CuCo6 (Cmcm) | SevenNet-l3i5 (machine-learned potential) | unit-cell volume: 321.5 Å³ | number of formula units Z: 4